First-principles data

When holes in LiTaO3 [P-1] is calculated with r2SCAN with spin–orbit coupling, the S (300 K, doping 1e+18 cm⁻³) is 712 μV K⁻¹, the S (300 K, doping 1e+19 cm⁻³) is 514 μV K⁻¹, the S (300 K, doping 1e+20 cm⁻³) is 318 μV K⁻¹ and the S (300 K, doping 1e+21 cm⁻³) is 136 μV K⁻¹.